Simulation summary

GaAlO3 in Cm by MACE-MPA-0 (machine-learned potential) → unit cell volume (20 atoms) 205.7 Å³, volume per atom 10.29 Å³
NiRhCl6 in P312 by r²SCAN+U → unit cell volume (Z = 1) 182.6 Å³